| Crystal | Symmetry | Theory | Result |
|---|---|---|---|
| LaIr₂SnSi | No. 107 | rMS-RPBEl | volume of the conventional unit cell 195.9 Å³; number of atoms in the cell 10 |
| Ti₂Co₂AlSi | No. 11 | r²SCAN | unit cell volume (Z = 2) 162.1 Å³; volume per atom 13.51 Å³ |
| MoTaS₄ | No. 187 | LDA | unit cell volume 104.8 Å³; number of formula units Z 1; volume per atom 17.47 Å³ |
| Ba₂TiSi₂O₈ | No. 100 | r²SCAN | cell volume V 381.4 Å³; number of formula units Z 2 |
| alpha-Ta₅Si₃ | No. 140 | r²SCAN | unit cell volume (Z = 4) 505.0 Å³; volume per atom 15.78 Å³ |
| ordered Ba₁.₅Sr₀.₅LaO₃ | No. 5 | MACE-MPA-0 (machine-learned potential) | unit-cell volume 480.7 Å³; number of atoms in the cell 24 |
| La₄O₄S₃ | No. 38 | r²SCAN+rVV10 | conventional cell volume (Z = 2) 436.3 Å³ |
| NiAg8 | I4/mmm | PBEsol | unit cell volume 286.9 Å³; number of formula units Z 2 |
| PbSiC₂ | No. 186 | revPBE+D3 | unit cell volume 113.2 Å³; number of atoms in the cell 8 |
| Sr₂TiNbO₆ | No. 123 | r²SCAN | cell volume V 126.1 Å³; number of formula units Z 1 |
| BeZn₂Te₃ | No. 9 | SevenNet-0 (machine-learned potential) | unit cell volume 652.8 Å³; number of formula units Z 4 |
| Hf₃Mn₂Ga₄ | No. 12 | r²SCAN | cell volume V 304.9 Å³; number of formula units Z 2 |
| beta-Zn2V2O7 | C2/m | r²SCAN | volume of the unit cell (Z = 2) 266.6 Å³ |
| TiMoRu₃Co₃ | No. 99 | PBEsol | unit cell volume (8 atoms) 99.86 Å³ |
| Au2S | Pn-3m | HSE06 | cell volume 149.3 Å³; number of atoms in the cell 6; volume per atom 24.89 Å³ |
| CuAu | No. 12 | r²SCAN | volume of the conventional unit cell 116.2 Å³; number of formula units Z 4; volume per atom 14.53 Å³ |
| MnFeNi | Cm | PBE | unit cell volume 66.04 Å³; number of atoms in the cell 6 |
| Pb₂La₂O₇ | No. 227 | r²SCAN | unit cell volume 1337 Å³; number of atoms in the cell 88 |
| AgIn | No. 156 | r²SCAN | cell volume (Z = 2) 84.54 Å³; volume per atom 21.14 Å³ |
| TiTa₂Fe₃ | No. 123 | PBEsol | conventional cell volume 80.38 Å³; number of atoms in the cell 6 |
| Sb₂O₅ | No. 55 | SevenNet-0 (machine-learned potential) | unit cell volume 177.2 Å³; number of atoms in the cell 14; volume per atom 12.65 Å³ |
| ZnGa₈V₇O₂₄ | No. 164 | HSE06 | conventional cell volume (Z = 1) 412.4 Å³ |
| Cs₃YBiSb | No. 47 | r²SCAN | unit-cell volume (12 atoms) 643.6 Å³ |
| RbSrLaMoO₆ | No. 216 | PBEsol | volume of the unit cell 621.7 Å³; number of formula units Z 4; volume per atom 15.54 Å³ |
| Al₆N₃As₂Sb | No. 8 | PET-MAD-S 1.6 (machine-learned potential) | conventional cell volume (Z = 2) 392.7 Å³ |
| KTi₂CO₂ | No. 164 | r²SCAN | cell volume V (Z = 1) 69.24 Å³ |
| Li2AuH5 | I4mm | HSE06 | volume of the unit cell (Z = 2) 153.2 Å³; volume per atom 9.575 Å³ |
| Mo3V | Cmcm | r²SCAN | volume of the conventional unit cell 240.3 Å³; number of formula units Z 4 |
| PbMg2O4 | Imma | r²SCAN | unit cell volume (Z = 4) 344.7 Å³ |
| NaMgZnBO₃Br₂ | No. 146 | mBEEF | cell volume V (hexagonal axes) 573.9 Å³; number of formula units Z 3 |
| Sr₃Ga | No. 123 | PET-OMat-S (machine-learned potential) | unit cell volume 167.9 Å³; number of formula units Z 1; volume per atom 41.98 Å³ |
| TbCu₂Al₃ | No. 191 | PET-OMat-S (machine-learned potential) | cell volume 100.8 Å³; number of atoms in the cell 6; volume per atom 16.80 Å³ |